{"formula": "LiBeAs", "sg": "P4/nmm", "xc": "GGA-PBE", "unit-cell volume [Å³]": 87.57, "number of atoms in the cell": 6}
{"formula": "HfWO₅", "sg": "I4mm", "xc": "LDA", "unit-cell volume (Z = 2) [Å³]": 263.8}
{"formula": "BaMg₂Zn₃", "sg": "Cmcm", "xc": "r²SCAN", "unit cell volume [Å³]": 569.5, "number of formula units Z": 4, "volume per atom [Å³]": 23.73}
{"formula": "Sr₂PbGe₃Sb₃As", "sg": "Cm", "xc": "GGA-PBEsol", "cell volume V (Z = 2) [Å³]": 562.3, "volume per atom [Å³]": 28.11}
{"formula": "zincblende zinc(II) sulfide", "xc": "Stillinger-Weber (force field)", "unit cell volume [Å³]": 158.0, "number of formula units Z": 4}
{"formula": "TiO₂ (titania)", "sg": "Pbcn", "xc": "r²SCAN", "unit cell volume (Z = 12) [Å³]": 372.2}
{"formula": "ZrTeHI", "sg": "R3m", "xc": "HSE06+D3(BJ)", "cell volume V (hexagonal axes, Z = 3) [Å³]": 253.5, "volume per atom [Å³]": 21.13}
{"formula": "MnIr3", "sg": "Pm-3m", "xc": "GGA-PBEsol", "cell volume [Å³]": 53.85, "number of formula units Z": 1}
{"formula": "Fe₆Ga₂C", "sg": "P4/mmm", "xc": "HSE", "unit cell volume [Å³]": 109.9, "number of formula units Z": 1, "volume per atom [Å³]": 12.21}
{"formula": "InGa2As2Bi", "sg": "P3m1", "xc": "GGA-PBEsol", "unit cell volume (Z = 1) [Å³]": 164.5}
{"formula": "WSiO4", "sg": "C2/m", "xc": "GGA-PBEsol", "volume of the conventional unit cell [Å³]": 225.1, "number of formula units Z": 4}
{"formula": "SrMo2(PO4)3", "sg": "R-3c", "xc": "r²SCAN", "unit cell volume (hexagonal axes) [Å³]": 1504, "number of atoms in the cell": 108}
{"formula": "Ga₃AlNSb₃", "sg": "Pmm2", "xc": "r²SCAN", "unit cell volume (Z = 1) [Å³]": 189.6, "volume per atom [Å³]": 23.71}
{"formula": "NbMo2Pt2Si6", "sg": "Cm", "xc": "GGA-PBEsol", "unit-cell volume (Z = 2) [Å³]": 313.8}
{"formula": "In₂AlAs₃", "sg": "P3m1", "xc": "SevenNet-l3i5 (machine-learned potential)", "unit cell volume [Å³]": 165.6, "number of atoms in the cell": 6}
{"formula": "Ti₅TaN₆", "sg": "P3̄m1", "xc": "vdW-DF3-opt1", "unit cell volume (12 atoms) [Å³]": 115.1, "volume per atom [Å³]": 9.588}
{"formula": "wurtzite ZnO", "sg": "P63mc", "xc": "PBE+D3(BJ)", "cell volume V (Z = 2) [Å³]": 48.63, "volume per atom [Å³]": 12.16}
{"formula": "InCrO3", "sg": "Pna21", "xc": "GGA-PBE", "volume of the unit cell [Å³]": 218.1, "number of formula units Z": 4, "volume per atom [Å³]": 10.91}
{"formula": "LiBC₄N₄ (lithium tetracyanoborate)", "sg": "P4̄3m", "xc": "HSE", "cell volume V [Å³]": 166.8, "number of formula units Z": 1}
{"formula": "AlMoO₃", "sg": "P6̄m2", "xc": "r2SCAN+U", "volume of the unit cell [Å³]": 105.4, "number of atoms in the cell": 10, "volume per atom [Å³]": 10.54}
{"formula": "HfZr₇C₆N₂", "sg": "C2/m", "xc": "r²SCAN", "cell volume [Å³]": 408.2, "number of formula units Z": 2, "volume per atom [Å³]": 12.76}
{"formula": "CoSb₂ (cobalt diantimonide)", "sg": "Pa3̄", "xc": "GGA-PBEsol", "conventional cell volume [Å³]": 235.2, "number of formula units Z": 4, "volume per atom [Å³]": 19.60}
{"formula": "NaLaS₂ (sodium lanthanum sulfide)", "sg": "R3̄m", "xc": "SevenNet-0+D3(BJ) (machine-learned potential)", "unit cell volume (hexagonal axes) [Å³]": 294.3, "number of atoms in the cell": 12}
{"formula": "TiWSi", "sg": "Pnma", "xc": "PET-OMAD-S (machine-learned potential)", "unit cell volume [Å³]": 179.6, "number of formula units Z": 4}
{"formula": "In₂GaAlO₆", "sg": "P6̄m2", "xc": "SevenNet-l3i5 (machine-learned potential)", "volume of the unit cell (10 atoms) [Å³]": 116.3, "volume per atom [Å³]": 11.63}
{"formula": "Ni5Li", "sg": "P4/mmm", "xc": "PET-OMat-S (machine-learned potential)", "unit cell volume [Å³]": 66.37, "number of formula units Z": 1, "volume per atom [Å³]": 11.06}
{"formula": "LuOF (lutetium oxyfluoride)", "sg": "Pnma", "xc": "r2SCAN+rVV10", "cell volume (Z = 4) [Å³]": 137.8, "volume per atom [Å³]": 11.48}
{"formula": "ScGaN2", "sg": "P4/nmm", "xc": "HSE", "unit cell volume [Å³]": 83.78, "number of formula units Z": 2}
{"formula": "Zr₃CN", "sg": "R3̄", "xc": "GGA-PBEsol", "unit cell volume (hexagonal axes, Z = 6) [Å³]": 437.8, "volume per atom [Å³]": 14.59}
{"formula": "Ga2AlAsTe3", "sg": "Cm", "xc": "r²SCAN", "volume of the conventional unit cell [Å³]": 405.2, "number of formula units Z": 2, "volume per atom [Å³]": 28.94}
{"formula": "B₂NAs", "sg": "P3m1", "xc": "r2SCAN+rVV10", "conventional cell volume [Å³]": 144.0, "number of atoms in the cell": 12}
{"formula": "CsAg₂F₇", "sg": "Pmc2₁", "xc": "r²SCAN", "cell volume (Z = 2) [Å³]": 359.6}